Simulation summary

* Rh₂MnSc in P4/mmm: r²SCAN magnetic moment 1.1 μB per atom
* PtRu₃Sc₄ in R3̄m: r²SCAN computed band gap 0.0 eV
* Cu₃LaLi₄F₁₂ in Im3̄: r²SCAN+U interband ε2 (3 eV) 0.05, interband ε2 (5 eV) 0.63
* Pd₂Co in Immm: r²SCAN + SOC orbital moments (spins along b, Co) 0.093 μB, orbital moments (spins along c, Co) 0.090 μB
* Al₂Ni₅Zr in I4/mmm: r²SCAN states at the Fermi level per eV per atom of its element (Zr 4d) 0.23, states at the Fermi level per eV per atom of its element (Ni 3d) 0.30, states at the Fermi level per eV per atom of its element (Al 3p) 0.24
* La2CoRuO8 in P-1: r²SCAN+U Neel temperature 19 K, mean field temperature 38 K, Curie Weiss temperature -28 K, magnon bandwidth 29 meV, fastest magnon speed 3.1 km/s, slowest magnon speed 1.0 km/s
* Ga₂RuY₂ in C2/m, 99Ru Mössbauer resonance: r²SCAN isomer shift against Ru metal (Ru) -0.30 mm/s, quadrupole coupling (Ru) -0.35 mm/s, field gradient Vzz (Ru) -4.50 ×10²¹ V/m², field gradient's asymmetry (Ru) 0.91
* Sc2Mg3Ag2 in C2/m: r²SCAN interband ε2 (3 eV) 11, interband ε2 (5 eV) 2.9
* TiP2S6 in Fdd2: r²SCAN electron effective mass 4.30 electron masses
* HfO₇N₂ in P2₁/m, nonmagnetic calculation: r²SCAN+rVV10 density 3.75 g/cm³, cohesive energy 4.87 eV/atom
* Pd₆Ta₇ in R3̄m: MACE-MPA-0 (machine-learned potential) volume 17 Å³ per atom
* Zn₂P₄O₁₂·8H₂O in P1̄: r²SCAN shear modulus 16.5 GPa, Young's modulus 43.2 GPa, Poisson ratio 0.31, density 2.44 g/cm³, hydrostatic bulk modulus 36.8 GPa, universal anisotropy index 1.3
* ZnMgY in P6̄2m: r²SCAN colour CIELAB (L*) 85, colour CIELAB (a*) 2, colour CIELAB (b*) 4, colour CIELAB (C*) 4
* InRu₃Sc₂ in Cmmm: r²SCAN formation energy -0.4 eV per atom
* AuYbSb in P6₃mc: r²SCAN + SOC (remark: The undoped crystal's own electrons and holes change the coefficient by 10 μV/K or more up to 10²¹ per cm³ at 300 K, up to 10²¹ at 600 K and up to 10²¹ at 900 K, and the second set's often at heavier doping and lower temperature too. Those values, of which some even have their sign reversed, hang on the overlap, and on giving electrons and holes the same relaxation time. r2SCAN can close a real gap) undoped Seebeck coefficient (a, 300 K) -67 μV/K, undoped Seebeck coefficient (a, 600 K) -103 μV/K, undoped Seebeck coefficient (a, 900 K) -103 μV/K, undoped Seebeck coefficient (c, 300 K) -35 μV/K, undoped Seebeck coefficient (c, 600 K) -94 μV/K, undoped Seebeck coefficient (c, 900 K) -122 μV/K
* InPdTi in P6₃/mmc: r²SCAN log moment slope with log volume 3.80, hydrostatic bulk modulus 127 GPa
* Ni₄MgCa₂Ge₃ in P4̄m2: r²SCAN width of hyperbolic range 0.00 eV, mean interband ε2 from 800 to 2500 nm 32
* SnInAu₄Sb₂ in I4/mmm: r²SCAN elastic constant (C11) 167 GPa, elastic constant (C12) 46.1 GPa, elastic constant (C13) 45.2 GPa, elastic constant (C33) 151 GPa, elastic constant (C44) 1.4 GPa, elastic constant (C66) 6.3 GPa
* Fe₂BaCsCl₈ in C2/m: HSE sizes of the largest moments within atomic spheres (Fe) 3.74 μB, sizes of the largest moments within atomic spheres (Cl) 0.11 μB
* InAsS in Pnma: HSE computed least direct gap 1.63 eV
* Gd₂CCl in R3̄m: r²SCAN interband ε2 (0.5 eV) 11, interband ε2 (0.75 eV) 17, interband ε2 (1 eV) 12, interband ε2 (1.25 eV) 4.4, interband ε2 (1.5 eV) 2.2, interband ε2 (2 eV) 3.5
* BiI₃O₉ in P2₁/c: HSE computed band gap 4.2 eV
* AlLaTeO₆ in P3̄1c, hole carriers: r²SCAN + SOC Seebeck coefficient at 300 K (doping 1e+18 per cm³) 773 μV/K, Seebeck coefficient at 300 K (doping 1e+19 per cm³) 575 μV/K, Seebeck coefficient at 300 K (doping 1e+20 per cm³) 376 μV/K, Seebeck coefficient at 300 K (doping 1e+21 per cm³) 177 μV/K
* Sc₄PSe₃ in Pm3̄m, biaxially strained by -1% in the (111) plane: GGA-PBEsol energy relative to the unstrained cell 1.712 meV/atom, mean in-plane stress, positive in tension -1.449 GPa
* CoFeTaHf in F4̄3m: r²SCAN states at the Fermi level per eV per atom of its element (Hf 5d) 0.48, states at the Fermi level per eV per atom of its element (Ta 5d) 0.65, states at the Fermi level per eV per atom of its element (Fe 3d) 0.43, states at the Fermi level per eV per atom of its element (Co 3d) 0.20
* TiNiF₆ in R3̄: Boltzmann equation in the hybrid HSE06 share of the lattice thermal conductivity that is tunnelling between modes at 300 K by the Boltzmann equation in HSE06 12.21 %, mean width of the phonons, as a share of their frequency, at 300 K by the Boltzmann equation in HSE06 3.64 %
* La2Ir3CuSb4 in P-4m2: r²SCAN quadrupole coupling size (Cu) 4.66 MHz, highest NQR line (Cu) 2.33 MHz
* MnCsBr₃ in P6₃/mmc: r²SCAN+U+rVV10 rms displacement at 298 K (Cs, c) 0.203 Å, rms displacement at 298 K (Cs, perpendicular to c) 0.163 Å, rms displacement at 298 K (Mn, c) 0.135 Å, rms displacement at 298 K (Mn, perpendicular to c) 0.144 Å, rms displacement at 298 K (Br, c) 0.155 Å, rms displacement at 298 K (Br, perpendicular to c) 0.146 Å
* Ag₃Au₁₂Mn in P4/mmm, In dopant on an Ag site (site 1 of 2), 1 out of 6: GGA-PBEsol lattice constant a 4.107 Å, lattice constant c 16.02 Å, mean distance from the doped site to its 12 nearest neighbours 2.903 Å, change in volume per atom 0.711 %
* In₅Zn₂Zr₄ in P2/m, Hg dopant on a Zn site, 16.7% Hg-doped: HSE12s density of states within about 0.4 eV of the Fermi level 0.354 states/eV per atom
* Sc₂MgB₆ in P6/mmm: r²SCAN+SOC volume 10 Å³ per atom
* Rh₂Sc₇Te₂ in Imm2: r²SCAN volume 22 Å³ per atom